beta-BiCsS$_{2}$(0 0 1) slab, 7.2-Å-thick slab / HSE12s / calculated E$_{g}$^dir 2.661 eV [experiment: bulk BiCsS2 (β, CsSbS2 type, P21/c): band gap = 1.43 eV]
Zr$_{2}$Hf$_{2}$S$_{3}$Se$_{5}$ (P3m1) / rVV10 / calculated E$_{g}$^dir 0.891 eV
brownmillerite-type In$_{2}$Sr$_{2}$O$_{5}$, (100)-plane biaxial strain: +0.8% / PBEsol / calculated E$_{g}$^dir 0.988 eV
RbCsBr$_{2}$ (R-3m), P = 3 GPa / r²SCAN / calculated E$_{g}$^dir 5.301 eV